Calculated properties

Task: estimate the r2SCAN+rVV10 result for Y8AsTe3S3 (R-3m, rhombohedral).
Answer: ρ × λ (worst axis) 112 ×10⁻¹⁶ Ω m²

Q: What does r2SCAN meta-GGA give for intermetallic La3NiPt2Sn3 (P-62m, hexagonal)?
A: The ρ × λ (worst axis) is 47.7 ×10⁻¹⁶ Ω m².

Q: What does r2SCAN meta-GGA give for intermetallic Mg2RhIr (Cm, monoclinic)?
A: The ρ × λ (worst axis) is 28.8 ×10⁻¹⁶ Ω m².

Q: What does r2SCAN meta-GGA give for intermetallic Ta5W4Cu (P4/mmm, tetragonal)?
A: The ρ × λ (worst axis) is 18.0 ×10⁻¹⁶ Ω m².

Q: What does r2SCAN meta-GGA give for Ca3Pd8Zn (R3m)?
A: The ρ × λ (worst axis) is 17.2 ×10⁻¹⁶ Ω m².

Task: estimate the r2SCAN meta-GGA result for intermetallic Ba4IrAg3 (Pm, monoclinic).
Answer: ρ × λ (worst axis) 30.1 ×10⁻¹⁶ Ω m²

Q: What does r2SCAN meta-GGA give for intermetallic Zr2MnAu (P4/mmm, tetragonal)?
A: The ρ × λ (worst axis) is 13.2 ×10⁻¹⁶ Ω m² and the degree of spin polarization of the current is 39 %.

Q: What does r2SCAN meta-GGA give for HfZr2Ru5Si2 (P4/mbm)?
A: The ρ × λ (worst axis) is 109 ×10⁻¹⁶ Ω m².